crystal	symmetry	method	ion-clamped dielectric constant	refr. index	birefringence δ	sub-gap reflectivity R	α<sub>el</sub> [Å³ per formula unit]
rhombohedral TeSe<sub>2</sub>O<sub>6</sub>	R3	hybrid DFT (HSE06)	4.54	2.13	0.314	0.130	17.9